Calculations on MnRh2 (C2/m) with BEEF-vdW (remark: not the ground state) yield a net moment of 1.07 μB per atom.
With DFT-r2SCAN, we obtain for ZnBe3O4 (I-42m, #121) a net moment of 0.00 μB per atom.
With r²SCAN+rVV10, we obtain for Sn3SbAs (C2/m, #12) a net moment of 0.00 μB per atom.
Calculations on CuS2Cl6 (P-1) with r²SCAN+rVV10 yield a net moment of 0.00 μB per atom.
Calculations on Ba2LaCoO6 (Fm-3m, #225) (+2% biaxial strain in the (001) plane) with vdW-DF2 yield a net moment of 0.20 μB per atom.
With r²SCAN+U, we obtain for Ba4Bi3CuO12 (I4/mmm, #139) a net moment of 0.02 μB per atom.
Calculations on Sc6Rh8Ir8Ge7 (Fm-3m, #225) with DFT-r2SCAN yield a net moment of 0.00 μB per atom.
Calculations on a (11-20)-oriented Mn2FeCo surface (R3m, #160) (3.6 Å film) with DFT-r2SCAN yield a net moment of 3.22 μB per atom.
With rev-vdW-DF2, we obtain for TbO(OH) (terbium oxyhydroxide) (P21/m, #11) (remark: 4f moments left out) a net moment of 0.00 μB per atom.
With DFT-HSE06, we obtain for Ca2Ta2O7 (calcium pyrotantalate) (Imma, #74) a net moment of 0.00 μB per atom.
With r²SCAN+U, we obtain for BaSr7Mn3Ti5O24 (Cm) a net moment of 0.00 μB per atom.
With DFT-r2SCAN, we obtain for TiFeAs (P-62m) a net moment of 0.00 μB per atom.
Calculations on ScZr2Si2 (P4/mbm) with DFT-r2SCAN yield a net moment of 0.16 μB per atom.
Calculations on CaFeN2 (Fdd2, #43) with DFT-r2SCAN yield a net moment of 0.00 μB per atom.
With r²SCAN+U, we obtain for triclinic nickel metavanadate (remark: the magnetic order is undecided) a net moment of 0.22 μB per atom.
Calculations on Sr3Cu2O4F2 (I4/mmm) with DFT-r2SCAN yield a net moment of 0.00 μB per atom.
Calculations on LiSr2Zn2GaN4 (Cm, #8) with DFT-r2SCAN yield a net moment of 0.00 μB per atom.
Calculations on Y2NiRu (Fm-3m, #225) with DFT-r2SCAN yield a net moment of 0.09 μB per atom.
With DFT-r2SCAN, we obtain for Li2TiV2S6 (C2/m, #12) a net moment of 0.36 μB per atom.
With DFT-HSE06, we obtain for SrCaFeGeO6 (I-4m2, #119) a net moment of 0.40 μB per atom.
With DFT-r2SCAN, we obtain for RuCo5 (Cmmm, #65) a net moment of 1.82 μB per atom.
Calculations on LiCaPuF8 (C2, #5) with DFT-r2SCAN yield a net moment of 0.27 μB per atom.
Calculations on V4O9 (Pnma) with r²SCAN+U yield a net moment of 0.15 μB per atom.
Calculations on Ca2IrO5 (Pnma, #62) with r²SCAN+rVV10 yield a net moment of 0.00 μB per atom.